Simulation summary

formula  space group  functional  result
Mg-Ni-Al compound MgNi6Al3  #11  r²SCAN  elastic stiffness constant C11 269 GPa; elastic stiffness constant C12 130 GPa; elastic stiffness constant C13 82.1 GPa; elastic stiffness constant C22 253 GPa; elastic stiffness constant C23 98.7 GPa; elastic stiffness constant C33 301 GPa
Na2(SH)I  P21/m  r²SCAN  elastic stiffness constant C44 10.4 GPa; elastic stiffness constant C55 12.1 GPa; elastic stiffness constant C66 10.7 GPa; elastic stiffness constant C15 -1.9 GPa; elastic stiffness constant C25 0.2 GPa; elastic stiffness constant C35 0.4 GPa
Y6N5F  #12  r²SCAN  elastic stiffness constant C46 7.9 GPa
Cu2HgSiSeS3  Cm  r²SCAN  elastic stiffness constant C46 -0.5 GPa
silver tetrachlorogallate  #82  r2SCAN+rVV10  elastic stiffness constant C16 -2.5 GPa
Sr3Pd4Al7  C2/m  r²SCAN  elastic stiffness constant C44 43.5 GPa; elastic stiffness constant C55 39.3 GPa; elastic stiffness constant C66 38.9 GPa; elastic stiffness constant C15 15.9 GPa; elastic stiffness constant C25 8.8 GPa; elastic stiffness constant C35 11.4 GPa
Mg-Zn-In compound Mg5ZnIn  #123  r²SCAN  elastic stiffness constant C11 75.7 GPa; elastic stiffness constant C12 23.7 GPa; elastic stiffness constant C13 33.0 GPa; elastic stiffness constant C33 58.3 GPa; elastic stiffness constant C44 26.1 GPa; elastic stiffness constant C66 26.4 GPa
Y2CF  #10  r²SCAN  elastic stiffness constant C11 165 GPa; elastic stiffness constant C12 53.5 GPa; elastic stiffness constant C13 52.7 GPa; elastic stiffness constant C22 185 GPa; elastic stiffness constant C23 55.1 GPa; elastic stiffness constant C33 188 GPa